DFT results

YbMgF4 [C2/c] was studied in r²SCAN, where its absorptance averaged over the solar spectrum in the opaque limit equals 95 %, its luminous transmittance of a 10 nm thick film equals 93 %, its spectral extent of optical hyperbolicity equals 0.00 eV and its ⟨ε_2^inter⟩ (800–2500 nm) equals 0.38.
CGSe (CuGaSe2) [P3m1, No. 156] (at 300 K) was studied in r²SCAN (remark: metallic, and in good metals electrons carry most of the heat; the lattice part leaves out scattering by electrons, so may be too high), where its grain-interior phonon thermal conductivity parallel to a at 100 nm grain size equals 3.2 W/(m K), its lattice thermal conductivity κ_L of an individual 100 nm crystallite along the b axis equals 3.2 W/(m K) and its single-grain lattice thermal conductivity κ_l (c axis, 100 nm grain) equals 1.9 W/(m K).